Calculated properties

Zn$_{2}$CdS$_{2}$Se in I$\bar{4}$m2 by LDA → arithmetic mean of the Voigt and Reuss shear moduli 27.67 GPa, polycrystalline Young's modulus (Hill) 73.74 GPa, stiffness matrix element C11 116.9 GPa, stiffness matrix element C12 38.71 GPa, stiffness matrix element C13 62.58 GPa
Cu$_{2}$SrO$_{2}$ in I4$_{1}$/amd by DD-r2SCANH with spin-orbit coupling → bandgap difference (lowest direct − fundamental, DD-r2SCANH) 0.00 eV
PrMg2PdSb in I4/mmm by r²SCAN → ΔE$_{f}$ -0.85 eV atom⁻¹
Nb$_{2}$Ta$_{2}$SSe$_{7}$ in Cm, 2D sheet, 2 layers thick by PBE+D3(BJ) → energy of cleavage 0.58 J m-2